DFT results

We ran r2SCAN with independent particles and HSE06's gap, at 589 nm on palmierite-type Sr3(PO4)2 (gap: HSE06, wavelength: 589, thickness: 500) and found that its refractive index at 589 nm (for photon energies below the direct gap) is 1.72 and its refractive-index anisotropy Δn at 589 nm (when below the direct energy gap) is 0.005.